## Li4Co3MnO8 in P-1
r2SCAN+U shifted to the HSE06 gap results
lowest photon energy with direct absorption coefficient α_dir ≥ 1 μm⁻¹: 3.01 eV
computed absorption onset energy minus bandgap: 0.19 eV
lowest photon energy with direct absorption coefficient α_dir ≥ 10 μm⁻¹: 4.64 eV
α at 589 nm (direct transitions only): 0.00 per μm
limiting efficiency of a 0.5-micrometre-thick solar cell based on the direct absorption spectrum: 3.9 %

## NaBiH2F8 in P-1
r2SCAN+rVV10 results
electron density-of-states effective mass: 1.5 m_e
CB effective density of states at room temperature: 4.5e+19 per cm³
hole effective mass mh*: 10 m_e
density of states effective mass of holes: 17 m_e
effective valence band density of states (300 K): 1.7e+21 per cm³
valence-band separation Ev1 − Ev2: 0.00 eV